{"compound": "MgNbRhRu", "space_group": "F-43m", "method": "DFT (r2SCAN)", "electrons per atom (filled shells, Nb 4d)": 4.1, "band centre from the Fermi level (filled shells, Nb 4d) [eV]": -3.31, "electrons per atom (filled shells, Ru 4d)": 7.6, "band centre from the Fermi level (filled shells, Ru 4d) [eV]": -2.66, "electrons per atom (filled shells, Rh 4d)": 8.4, "band centre from the Fermi level (filled shells, Rh 4d) [eV]": -3.38}
{"compound": "Fe2CoGe", "space_group": "F-43m", "system": "at 600 K", "method": "DFT (r2SCAN)", "median free path (heat carriers) [nm]": 6.5, "median speed (heat carriers) [km/s]": 2.7, "median lifetime (heat carriers) [ps]": 2.2}
{"compound": "BaPdSi2Sn", "space_group": "I4mm", "system": "+4.5% shear, axes [001] and [110]", "method": "MACE-MPA-0 (machine-learned potential)", "lowest optical phonon at the zone centre (negative if imaginary) [cm⁻¹]": 79.79}
{"compound": "Ag2SiTe3", "space_group": "Cc", "system": "n-type carriers", "method": "HSE06+SOC", "highest power factor over relaxation time (with a coefficient of at least 100 microvolt per K, 300 K) [×10¹⁰ W/(m K² s)]": 1.4}
{"compound": "Hg3Te4Zn", "space_group": "Pc", "method": "DFT-PBEsol", "volume [Å³/atom]": 33}
{"compound": "hexagonal InGaO3", "space_group": "P63/mmc", "system": "interstitial H", "method": "r²SCAN with HSE06 band edges", "transition level above valence band (+1/0) [eV]": 3.25, "transition level below conduction band (+1/0) [eV]": 0.02}
{"compound": "BaGa2O4(0001) surface", "space_group": "P6322", "system": "top layer BaO, then Ga, from the bulk band edges", "method": "hybrid DFT (HSE06)", "surface ionization energy [eV]": 6.3}
{"compound": "HgIn4P4S", "space_group": "R3m", "method": "r²SCAN and r²SCAN+rVV10", "remark": "signs depend on the cell's orientation", "Pockels coefficient (r22) [pm/V]": 4.55, "Pockels coefficient (r51) [pm/V]": 4.31, "Pockels coefficient (r13) [pm/V]": 2.74, "Pockels coefficient (r33) [pm/V]": -2.34}
{"compound": "Br6CsLiSn", "space_group": "P312", "method": "r²SCAN+rVV10 shifted to the HSE06 gap", "refractive index at 589 nm (across c)": 1.87, "refractive index at 589 nm (along c)": 1.83}
{"compound": "O8V3Zn2", "space_group": "R-3m", "method": "r²SCAN+U", "elastic constant (C11) [GPa]": 317, "elastic constant (C12) [GPa]": 117, "elastic constant (C13) [GPa]": 104, "elastic constant (C33) [GPa]": 207, "elastic constant (C44) [GPa]": 30.6, "elastic constant (C14) [GPa]": 19.2}
{"compound": "GaLiPt", "space_group": "P63/mmc", "system": "using the ZrPtGa cell parameters", "method": "hybrid DFT (HSE06)", "remark": "without LO-TO splitting", "highest zone-center phonon [cm-1]": 321}
{"compound": "AuGe6LuPt5Ti5", "space_group": "Cm", "method": "DFT (r2SCAN)", "shear modulus [GPa]": 61, "Young's modulus [GPa]": 162}